[DFT (PBEsol)] tetragonal ZrVGe (No. 139): energy of formation = -0.7 eV per atom
[DFT (r2SCAN)] hexagonal Pr2Ni12P7 (No. 174): energy of formation = -0.8 eV per atom
[DFT (r2SCAN)] orthorhombic SrCa(CO3)2 (No. 26): rms displacement along one axis at 0 K (Sr) = 0.041 Å, rms displacement along one axis at 0 K (Ca) = 0.050 Å, rms displacement along one axis at 0 K (C) = 0.053 Å, rms displacement along one axis at 0 K (O) = 0.064 Å
[MACE-MPA-0 (machine-learned potential)] hexagonal Sc3AlO (No. 194): bulk modulus = 85 GPa
[DFT (r2SCAN)] tetragonal Sc2NiZnC (No. 123): states at the Fermi level per eV per atom of its element (Sc 3d) = 0.71, states at the Fermi level per eV per atom of its element (Ni 3d) = 0.60, states at the Fermi level per eV per atom of its element (Zn 3d) = 0.008, states at the Fermi level per eV per atom of its element (C 2p) = 0.22
[r2SCAN+rVV10] triclinic TeSe3O (No. 1): shear modulus = 10.9 GPa, Young's modulus = 26.2 GPa, Poisson ratio = 0.21, density = 4.94 g/cm³, hydrostatic bulk modulus = 14.3 GPa, universal anisotropy index = 1.2
[DFT (r2SCAN)] monoclinic MnRh2Te2Se2 (No. 12), 600 K (remark: metallic, and in good metals electrons carry most of the heat; the lattice part leaves out scattering by electrons, so may be too high): lattice thermal conductivity = 1.6 W/(m K), isotopically pure lattice thermal conductivity = 1.6 W/(m K), lattice thermal conductivity in 100 nm grains = 1.4 W/(m K), lattice thermal diffusivity = 0.85 mm²/s, isochoric heat capacity = 1.89 MJ/(m³ K), heat capacity weighted anharmonic linewidth percent of frequency = 4.2
[r2SCAN+rVV10] triclinic C11H11N9O3 (No. 2): hole mass (at 6° from [10−1]) = 3.5 m_e, hole mass (at 20° from the normal to the ac plane) = 14 m_e, hole mass (at 14° from [111]) = 32 m_e
[r2SCAN+rVV10] monoclinic Ta2IrS6 (No. 12): width of hyperbolic range = 0.66 eV, mean interband ε2 from 800 to 2500 nm = 2.7
[DFT (r2SCAN)] Sc3Ni11Ge4 (P63/mmc): volume = 13 Å³ per atom
[hybrid DFT (HSE06)] rhombohedral KCeS2 (No. 166): electronic permittivity = 4.32, refractive index = 2.08, birefringence = 0.252, reflectance below the gap = 0.123, electronic polarisability = 14.0 Å³ per formula unit
[DFT (r2SCAN)] tetragonal Ca2YZn2 (No. 127): field gradient Vzz (Zn) = -3.78 ×10²¹ V/m², field gradient's asymmetry (Zn) = 0.29, quadrupole coupling size (Zn) = 11.1 MHz, highest NQR line (Zn) = 3.29 MHz
[r2SCAN+U+rVV10] vacancy-ordered double perovskite K2TiCl6: density = 2.47 g/cm³, energy above competing phases = -85 meV/atom [measured: density 2.4 g/cm³ (298 K)]
[DFT (r2SCAN)] orthorhombic Sc3Ga3Al2 (No. 63): elastic constant (C11) = 149 GPa, elastic constant (C12) = 76.5 GPa, elastic constant (C13) = 51.6 GPa, elastic constant (C22) = 146 GPa, elastic constant (C23) = 42.8 GPa, elastic constant (C33) = 165 GPa
[DFT (r2SCAN)] CNGS (Ca3Ga3NbSi2O14): largest shear thickness coupling k2 = 5.0 %, largest clamped film e31f = 1.32 C/m², largest harvesting figure = 9.6 GPa
[PET-MAD-S 1.6 (machine-learned potential)] NaCd2GaSeS3 (Cm): bulk modulus = 47 GPa
[hybrid DFT (HSE06)] monoclinic La6Ge2SiTe3 (No. 12): calculated band gap with spin-orbit coupling = 0.00 eV
[r2SCAN+U] rhombohedral CoThF6 (No. 148): volume = 16 Å³ per atom
[DFT (r2SCAN)] cubic Sm3Sb5O12 (No. 217): bulk modulus = 68 GPa
[DFT (r2SCAN)] monoclinic Ba2Ni5Sn4 (No. 12): absorption of a small sphere in water (400 to 700 nm) = 22 μm²/μm³, absorption of a small sphere in water (700 to 1350 nm) = 7.7 μm²/μm³
[MACE-MPA-0 (machine-learned potential)] Rb3Li2I5 (Immm) (remark: without LO-TO splitting): top optical phonon = 307 cm⁻¹
[DFT (r2SCAN)] tetragonal Y2RuPt3Ga4 (No. 115): resistivity times mean free path along worst axis = 27.1 ×10⁻¹⁶ Ω m²
[DFT (PBEsol)] orthorhombic ordered Sr0.75Ba0.25S (No. 65): lowest optical phonon at the zone centre (negative if imaginary) = 76.42 cm⁻¹, mean electronic relative permittivity = 4.921, long-wavelength refractive index (mean over directions) = 2.218
[r2SCAN+rVV10] monoclinic CsEuPSe4 (No. 11): electrons per atom (filled shells, Se 4p) = 4.6, band centre from the valence band top (filled shells, Se 4p) = -3.63 eV